Within r2SCAN+rVV10, tolbachite (CuCl2) (C2/m, monoclinic) is found to have a valence-band separation Ev1 − Ev2 within the VBM spin channel of 0.02 eV.
Within r2SCAN+rVV10 with HSE06 band edges, Fm-3m ThN(100) on I-4 BAsO4(100) (remark: this method failed a lab check: a barrier's change between two metals on one substrate) is found to have a barrier height ΦBn of 1.30 eV and a barrier height ΦBp of 5.45 eV.
Pd4Au5Zn2 (P2/m, monoclinic) was studied in r2SCAN, where its unscreened Drude ħω_p equals 6.32 eV, its lowest principal unscreened plasma frequency equals 5.92 eV, its LSPR quality factor −ε′/ε″ (λ = 633 nm) equals 0.37, its solar-weighted absorptance of an optically thick sample equals 34 %, its luminous transmittance T_lum for a 10 nm thin film equals 29 % and its energy width ΔE of the hyperbolic window equals 0.00 eV.
Within r2SCAN+rVV10 with HSE06 band edges, V_Se in Bi2Se3 (C2/m, monoclinic) (4i, frac. coords. 0.43 0 0.14, growth conditions minimizing the defect's E_form) (remark: further charges may be stable) is found to have an E_f(q = +2, EF = E_VBM) of -0.32 eV and an E_f(q = 0, EF = E_VBM) of 1.18 eV.
Within r2SCAN, Y2MgIn3 (Fmmm, orthorhombic) is found to have a worst-axis resistivity scaling figure of merit ρ0 × λ of 27.8 ×10⁻¹⁶ Ω m².
Within r2SCAN, BaMg6In6 (Immm, orthorhombic) is found to have a shear modulus of elasticity of 26.3 GPa, an E-modulus of 65.1 GPa, a Poisson's ratio of 0.24, a density of 4.95 g cm⁻³, an incompressibility K of 41.0 GPa and a universal elastic anisotropy (AU) of 0.22.
Ba2MnO4 (I4/mmm) (at 300 K) was studied in r2SCAN+U, where its intragranular κ_lat along the a axis (grain size 100 nm) equals 5.6 W/(m·K), its intragrain lattice thermal conductivity along b for a grain size of 100 nm equals 5.6 W/(m·K) and its c-axis lattice thermal conductivity of a single 100 nm grain equals 1.9 W/(m·K).
a P3221 SiO2(10-10)/R-3c AlF3(0001) stack, fit 3 was studied in r2SCAN+rVV10, where its shortest film–substrate distance equals 1.64 angstrom.